DFT results

At the MS1 level, MoV$_{2}$TaO$_{6}$ (#146) (remark: doubtful) shows a cell volume (hexagonal axes) of 335.2 Å³ and a number of formula units Z of 3.

According to DFT (r2SCAN), Pt$_{2}$TaB (#194) has a unit cell volume of 111.4 Å³ and a number of atoms in the cell of 8.

At the DFT (PBEsol) level, Nb$_{2}$TaN$_{3}$ (#187) shows a unit-cell volume (Z = 1) of 63.89 Å³ and a volume per atom of 10.65 Å³.

According to PET-OMat-S (machine-learned potential), GeSn2N4 (I-42d) has a volume of the unit cell (Z = 4) of 391.6 Å³.